Simulation summary

compound  symmetry  case  functional  remark  effective mass of electrons [m_e]
LiTiPdGa  F-43m  -  TPSS  -  2.22
Sr3ScAs3  Pnma  -  r2SCAN+rVV10  -  1.30
monoclinic AlNbO4  C2/m  -  r2SCAN  -  1.90
CsZnBr3  C2/m  -  r2SCAN+rVV10  -  0.38
AuIn2PuO8  C2/m  -  r2SCAN  -  3.20
LaBiO2S  P3m1  -  PBEsol  -  0.55
AgCuAl2S4  I-42m  under 10 GPa  HSE06  doubtful  0.46
Gd2Ni2O5  P4/mmm  -  r2SCAN+U  -  0.89
Cs3Bi(AsO4)2  P-3m1  -  r2SCAN  -  0.47
Li2SrMnBr6  R3  -  r2SCAN+U+rVV10  -  13.00
SrInF5  C2/c  -  r2SCAN  -  0.64
Tl3PmSe3  P2_1/m  -  r2SCAN+rVV10  -  0.33
weberite-type Sm3TaO7  Cmcm  -  r2SCAN  -  2.00
CuAu3Te2  R-3m  -  r2SCAN+rVV10  -  0.22
RbScSiO4  P21/m  -  r2SCAN  -  2.30
Sc2GeMoO8  I-4  -  r2SCAN  -  2.38
KCa2InCl6  R3  -  PBEsol  -  0.73
YbMnF6  P-1  -  r2SCAN+U  -  13.00
Na4LiVCl8  Cmmm  -  r2SCAN+U  -  34.00
BaAg2Se2  C2/c  -  r2SCAN+rVV10  -  0.27
Ba4SbCl5  Immm  -  r2SCAN  -  0.48
C5FeO5  C2/c  under 1 GPa  r2SCAN+rVV10  -  3.52
Ba3TiMo2O9  C2  -  r2SCAN+U  -  4.40
ScVO4  P2/c  -  r2SCAN  -  3.31
C11H12N4O7S  P1  -  r2SCAN+rVV10  -  12.00
BaHoAgSe2S  Cmcm  -  r2SCAN+rVV10  -  0.59
K2SeF2Cl4  I4/mmm  -  WC  -  0.86
Li5AmO6  C2/m  -  r2SCAN  -  3.20
Pb4SnSe2Te3  R-3m  +2.25% (0001) biaxial strain, out-of-plane dimension fixed  PBEsol  doubtful: the gap is so narrow that the bands may be inverted  0.14
CaPaCl6  C2/m  -  r2SCAN+rVV10  -  6.50
C12H22Cl2MgN10O6  P-1  -  r2SCAN+rVV10  -  9.80
Cs2HfBr5I  I4mm  -1% biaxial strain in the (110) plane  HLE17  doubtful  2.55